Computed values

Compound	Space group	System	Method	Remark	Result
K2Ti2Se5	C2/c	-	r2SCAN+rVV10	-	electron effective mass along b 1.1 m_0; electron effective mass along [10$\bar{1}$] 1.4 m_0; effective electron mass at 8° to the [101] direction 3.9 m_0
interface of AlGaN (68.75% Al) with AlGaN (81.25% Al), (0001) orientation, at the in-plane lattice constant of GaN	-	-	HSE06 + spin-orbit coupling	-	E$_{c}$(Al$_{0.8125}$Ga$_{0.1875}$N) - E$_{c}$(Al$_{0.6875}$Ga$_{0.3125}$N) 0.199 eV; calculated bandgap of Al$_{0.6875}$Ga$_{0.3125}$N 4.447 eV; calculated bandgap of Al$_{0.8125}$Ga$_{0.1875}$N 4.669 eV
BiN2F5	Immm	+3% biaxial strain in the (100) plane	r2SCAN+D3(BJ)	-	atomic volume 18.0 Å³ per atom
SrCuBiS3	Cmcm	-	MACE-MPA-0 (machine-learned potential)	-	atomic volume 23.4 Å³ per atom
LaTeCl	P4/nmm	-	r2SCAN+rVV10	-	atomic volume 28.4 Å³ per atom
Mg$_{3}$SrTe$_{4}$	P3m1, #156	-	DFT (r2SCAN)	-	theoretical density 3.95 g/cm3; energy relative to the most stable decomposition products 82 meV/atom; cohesive energy E$_{c}$ 3.22 eV atom⁻¹
α-Al2O3	R-3c	C on Al's site next to a vacancy of Al	hybrid DFT (HSE06)	C_Al–v_Al(-3) may not be converged	μ$_{spin}$(q = -3) 1 Bohr magnetons
As$_{2}$BaCdSr	Cmc2$_{1}$, #36	-	DFT (r2SCAN)	-	hole effective mass (harmonic mean over directions) 0.293 m_0
BN$_{3}$Sr$_{3}$	P6$_{3}$/m, #176	-	hybrid DFT (HSE06)	-	magnetization M 0.00 Bohr magnetons per atom
KNdO$_{8}$S$_{2}$	P$\bar{1}$, #2	-	DFT (r2SCAN)	-	electron occupation of the 3p subshell per potassium atom 6.0; K 3p-band center vs. VBM (occupied states) -10.37 eV; electron occupation of the 5d subshell per neodymium atom 1.1; Nd 5d-band center vs. VBM (occupied states) -3.79 eV; electron occupation of the 3p subshell per sulfur atom 1.2; S 3p-band center vs. VBM (occupied states) -5.98 eV
Y3Pd3InAl2	Amm2	-	DFT (r2SCAN)	-	ħω_p 4.24 eV; rms band velocity at the Fermi level 4.68 ×10⁵ m/s; λ × ρ$_{0}$ 13.9 ×10⁻¹⁶ Ω m²; minimum plasma energy ħω_p 3.47 eV; Drude plasma energy (maximum over directions) 5.34 eV; product of resistivity and electron mean free path along the most favourable axis 9.09 ×10⁻¹⁶ Ω m²
MgSi	Cmcm, #63	-	DFT (r2SCAN)	-	color coordinate L* 69; CIELAB a* 1; CIELAB b* (+ yellow, − blue) -13; C* 13